DFT results

crystal  space group  case  functional  remark  result
MgAl<sub>2</sub>S<sub>4</sub>  #166  interstitial Al  r²SCAN+rVV10 with HSE06 band edges  further charges may be stable  emission width at 300 K (electron capture at charge +2) 0.53 eV
CsLuO<sub>2</sub>  #194  -  PET-OMAD-S (machine-learned potential)  -  volume 17.2 Å³ per atom
TaV<sub>5</sub>Mo<sub>4</sub>  #123  -  DFT (r2SCAN)  -  states at Fermi level with spin-orbit coupling 0.94 per eV per atom
LuCo2Ga2  I4/mmm  -  MS2  -  density of states within about 0.2 eV of the Fermi level 0.504 states/eV per atom
C32H20Cl4Cu2N2O8  C2/m  -  r²SCAN+rVV10  -  shear modulus 5.2 GPa; Young's modulus 13.6 GPa; Poisson ratio 0.32; density 1.72 g/cm³; hydrostatic bulk modulus 11.4 GPa; universal anisotropy index 10
Ca2Au2BiSb  Pm  121Sb Mössbauer spectrum  r²SCAN+rVV10  -  mean isomer shift against InSb 0.46 mm/s
La<sub>5</sub>PtZn<sub>4</sub>  #123  (101) slab, 14.5 Å thick  DFT (PBEsol)  -  work function 3.10 eV
Sn2ZrS3Se3  P3m1  at 2 GPa  r²SCAN+D3(BJ)  -  lowest optical phonon at the zone centre (negative if imaginary) 25.91 cm⁻¹
CaNi<sub>2</sub>O(PO<sub>4</sub>)<sub>2</sub>  #62  -  hybrid DFT (HSE06)  -  theoretical band gap 0.00 eV
LaCuRe<sub>2</sub>O<sub>6</sub>  #155  transition: Néel  HSE06 fit to orders, Monte Carlo  -  Néel temperature by the fit to orders in HSE06 952 K
Fe2Co5Ga  Pbam  (031) surface  DFT (r2SCAN)  -  surface energy 2.26 J/m²
Hf2Zr3Sb3  P63/mcm  -  DFT (r2SCAN)  -  electrons per atom (filled shells, Hf 5d) 3.4; band centre from the Fermi level (filled shells, Hf 5d) -2.41 eV; electrons per atom (filled shells, Zr 4d) 3.2; band centre from the Fermi level (filled shells, Zr 4d) -2.04 eV; electrons per atom (filled shells, Sb 5s) 1.4; band centre from the Fermi level (filled shells, Sb 5s) -10.70 eV
Ti<sub>5</sub>Si<sub>3</sub>(0001)/Si(111) interface with interstitial H  -  1.95×10¹⁴ atoms/cm²  hybrid DFT (HSE06)  an idealized interface; the same calculation in r2SCAN failed its lab check  electron barrier 0.60 eV; hole barrier 0.56 eV
C<sub>12</sub>H<sub>14</sub>Ru  #19  under 4.5 GPa pressure  PET-OMAD-S+D3(BJ) (machine-learned potential)  -  lowest optical phonon at the zone centre (negative if imaginary) 48.18 cm⁻¹
EuGa<sub>2</sub>Al<sub>2</sub>  #139  -  DFT (r2SCAN)  -  density 5.75 g/cm³
Mg<sub>2</sub>NiRuSb<sub>2</sub>  #72  Ru-99 Moessbauer spectrometry  DFT (r2SCAN)  -  isomer shift against Ru metal (Ru) -0.62 mm/s; quadrupole coupling (Ru) 0.23 mm/s; field gradient Vzz (Ru) 2.97 ×10²¹ V/m²; field gradient's asymmetry (Ru) 0.87
Ga(IO<sub>3</sub>)<sub>3</sub>  #173  O monovacancy, direct coordinates 0.05 0.22 0.89, Wyckoff symbol 6c  r²SCAN with HSE06 band edges  further charges may be stable  transition level above valence band (+2/0) 1.72 eV; transition level below conduction band (+2/0) 3.19 eV
YNi<sub>2</sub>Sb  #194  -  DFT (r2SCAN)  -  field gradient Vzz (Sb) 3.97 ×10²¹ V/m²; field gradient's asymmetry (Sb) 0.00; quadrupole coupling size (Sb) 52.1 MHz; highest NQR line (Sb) 15.6 MHz
YSbO<sub>4</sub>  #65  -  DFT (PBEsol)  doubtful  static dielectric constant 13.6
YCuP  #187  -  DFT (r2SCAN)  -  unscreened plasma energy of free electrons 3.94 eV; least unscreened plasma energy over polarisations 3.82 eV; lowest plasmon 0.97 eV; interband onset 1.28 eV; width of clear window above plasmon 0.30 eV; sunlight absorbed by an opaque piece 56 %
Ag<sub>2</sub>AuPS<sub>4</sub>  #42  p-type carriers  r²SCAN+SOC  -  highest power factor over relaxation time (with a coefficient of at least 100 microvolt per K, 300 K) 6.5 ×10¹⁰ W/(m K² s)
Zr8Tc  C2/m  -  DFT (r2SCAN)  -  formation energy -0.09 eV per atom
NaBi2FeO6  R3  -  r²SCAN+U  -  elastic constant (C11) 204 GPa; elastic constant (C12) 103 GPa; elastic constant (C13) 68.9 GPa; elastic constant (C33) 130 GPa; elastic constant (C44) 51.5 GPa; elastic constant (C14) -3.3 GPa
SrAg<sub>2</sub>InGa  #44  -  DFT (r2SCAN)  -  volume 23.6 Å³ per atom
orthorhombic Ru<sub>2</sub>Si (100) on rhombohedral Al<sub>2</sub>O<sub>3</sub> (0001)  -  -  r²SCAN+rVV10  this method failed a lab check: work of separation  work of separation 1.91 J/m²
W<sub>3</sub>MoTe<sub>2</sub>Se<sub>6</sub>  #187  T/K = 600  r²SCAN+rVV10  -  lattice thermal conductivity (a) 21 W/(m K); lattice thermal conductivity (b) 21 W/(m K); lattice thermal conductivity (c) 0.44 W/(m K)
3R-NbS<sub>2</sub>  #160  wavelength: 633, thickness: 10  r²SCAN, from the optical spectrum  -  plasma energy of the free electrons 2.87 eV
TiNbCr<sub>4</sub>  #216  -  revTPSS  -  theoretical band gap 0.00 eV
MnNi<sub>2</sub>Co  #139  -  MEAM (force field)  -  bulk modulus 184 GPa
CeAl<sub>2</sub>AmO<sub>6</sub>  #44  -  r²SCAN+U  -  nearest neighbours (Al–O) 1.89 Å; nearest neighbours (Ce–O) 2.40 Å; nearest neighbours (Am–O) 2.41 Å
YFe<sub>3</sub>(BO<sub>3</sub>)<sub>4</sub>  #152  -  r²SCAN+U  -  formation energy -2.50 eV per atom
Nb<sub>3</sub>BN  #148  spin-orbit: if heavy  r²SCAN with the coupling to phonons  -  Sommerfeld coefficient γ in r2SCAN, with any correction for spin-orbit coupling 9.83 mJ/(mol K²)